Simulation summary

a-Al<sub>0.43</sub>Si<sub>0.21</sub>Hf<sub>0.18</sub>Ta<sub>0.18</sub>O<sub>1.875</sub> by r²SCAN+rVV10 (remark: a learned potential made the glass) → mass density 5.227 g cm⁻³, Young modulus 112.495 GPa, mean cationic coordination number ⟨CN⟩ 4.948, mean bond length ⟨d⟩ 1.878 angstrom, energy of formation -3.200 eV/atom